rhombohedral HgCs (space group R3̄m, No. 166) / r²SCAN+rVV10 / interlayer slip barrier per unit area 0.16 meV/Å^2 / energy barrier for interlayer sliding at the more resistant gap if two exist 0.16 meV/Å^2
1T-Nb₂CS₂ / r²SCAN+D4 / interlayer slip barrier per unit area 1.28 meV/Å^2
orthorhombic AuSe (space group Fmmm, No. 69) / vdW-DF-cx / interlayer slip barrier per unit area 0.74 meV/Å^2 / energy barrier for interlayer sliding at the more resistant gap if two exist 0.74 meV/Å^2
monoclinic YCBr (space group C2/m, No. 12) / r²SCAN+D4 / interlayer slip barrier per unit area 0.66 meV/Å^2 / energy barrier for interlayer sliding at the more resistant gap if two exist 0.66 meV/Å^2